## TbErW2N6 (#15)
r2SCAN results
hole mass (at 2° from c): 0.48 m_e
hole mass (at 2° from the normal to the bc plane): 1.6 m_e
hole mass (along b): 2.4 m_e